{"compound": "strontium scandium iridium oxide Sr₂ScIrO₆", "space_group": "C2/m, No. 12", "method": "DFT-r2SCAN", "volume scaling exponent of the magnetic moment": 0.09, "bulk modulus B [GPa]": 168}
{"compound": "intermetallic ScCo₅", "space_group": "F-43m, No. 216", "method": "DFT-r2SCAN", "volume scaling exponent of the magnetic moment": 0.64, "bulk modulus B [GPa]": 164}
{"compound": "GdAu3Al7", "space_group": "R-3c", "method": "DFT-r2SCAN", "volume scaling exponent of the magnetic moment": 0.03, "bulk modulus B [GPa]": 112}
{"compound": "scandium manganese iron germanide Sc₂MnFeGe₂", "space_group": "Ibam, No. 72", "method": "DFT-r2SCAN", "volume scaling exponent of the magnetic moment": 0.68, "bulk modulus B [GPa]": 96.0}
{"compound": "VPt7", "space_group": "I4/mmm", "method": "DFT-r2SCAN", "volume scaling exponent of the magnetic moment": 2.30, "bulk modulus B [GPa]": 259}
{"compound": "MnNi2Ga3", "space_group": "P4/mmm", "method": "DFT-r2SCAN", "volume scaling exponent of the magnetic moment": 1.09, "bulk modulus B [GPa]": 136}
{"compound": "intermetallic Ni₂Pd₃", "space_group": "C2/c, No. 15", "method": "DFT-r2SCAN", "volume scaling exponent of the magnetic moment": 0.30}
{"compound": "intermetallic LaY₄", "space_group": "R-3m, No. 166", "method": "DFT-r2SCAN", "volume scaling exponent of the magnetic moment": 0.66, "bulk modulus B [GPa]": 35.7}
{"compound": "intermetallic TiVMoZn", "space_group": "P4mm, No. 99", "method": "DFT-r2SCAN", "volume scaling exponent of the magnetic moment": 5.88, "bulk modulus B [GPa]": 152}
{"compound": "intermetallic CoPt₃", "space_group": "P4/mmm, No. 123", "method": "DFT-r2SCAN", "volume scaling exponent of the magnetic moment": 0.28, "bulk modulus B [GPa]": 250}
{"compound": "ScCo2Zn", "space_group": "Cmcm", "method": "DFT-r2SCAN", "volume scaling exponent of the magnetic moment": 1.35, "bulk modulus B [GPa]": 109}
{"compound": "vanadium sulfide V₂S₃", "space_group": "P-1, No. 2", "method": "DFT-r2SCAN", "volume scaling exponent of the magnetic moment": 0.91, "bulk modulus B [GPa]": 69.0}